crystal	space group	case	method	remark	bulk modulus [GPa]
Au2LaO4Y	P-6m2, #187	2:2 superlattice	MACE-MPA-0 (machine-learned potential)	-	105
Nd2Co15Ga2	R-3m	-	r2SCAN meta-GGA	-	153
BaF3O2	P-1, #2	-	r²SCAN+rVV10	-	18
Bi2CuSr6	P-62m, #189	-	r²SCAN+rVV10	-	27
Pb4SSeTe2	R-3m, #166	-	PET-MAD-S 1.6 (machine-learned potential)	-	45
Ag12Zn12In11NbSe36	Cm	-	r²SCAN+rVV10	-	58
Bi4PtRh3	P2/m, #10	-	r2SCAN meta-GGA	-	123
V8Cr2Co	C2/m	-	r2SCAN meta-GGA	-	217
HfZr3Si8	Pmm2	-	r2SCAN meta-GGA	-	132
BaLu4O8Pb	Amm2, #38	-	DFT (PBEsol)	-	128
InZn2Zr	I-4m2, #119	-	HSE06 hybrid DFT	-	87
BHf2Ir4Ni2	I4/mmm, #139	-	r2SCAN meta-GGA	-	261
MgPd8Sn2	Immm, #71	-	r2SCAN meta-GGA	-	140
AsCaRu2Si	I4mm, #107	-	r2SCAN meta-GGA	-	120
AgIn3Y	I4mm, #107	-	r2SCAN meta-GGA	-	69
CoFe2ScIn2AlO10	R3m	-	r²SCAN+U	-	188
AlPu3	Pm-3m, #221	-	r2SCAN meta-GGA	-	60
Ta4W3Ir	Pmmm	-	DFT (PBEsol)	-	273
Ag2HfZn3	P4/mmm, #123	-	PET-MAD-S 1.6 (machine-learned potential)	doubtful: it relaxed to a cell whose proportions differ from the given one's by over 8%	98
YAB (Al3B4O12Y)	R32, #155	-	DFT (PBE)	-	185
VFe6Al	P4/mmm	-	r2SCAN meta-GGA	-	155
SrCdGeSe4	Ama2	-	PET-OMat-S (machine-learned potential)	-	28
In8La2Pt	P4/mmm, #123	-	r2SCAN meta-GGA	-	65
O4SnV	I41md, #109	-	r²SCAN+U	-	218
Sc2FePt3Si4	P-4m2	-	r2SCAN meta-GGA	-	155
Heusler Cu2TiIn	Fm-3m	-	r2SCAN meta-GGA	-	135
Cd2MnO6Sn	R3, #146	-	r2SCAN meta-GGA	-	160
AgCr4MnS8	F-43m, #216	-	r2SCAN meta-GGA	-	89
Al4CdSSb4	R3m, #160	-	PET-OMat-S (machine-learned potential)	-	48
orthorhombic perovskite NdO3Sc	-	-	r2SCAN meta-GGA	-	174
Ti4MoTe4	I4/m	-	DFT (PBEsol)	-	78
AsGaPt2Zr2	I-42d, #122	-	DFT (PBEsol)	-	152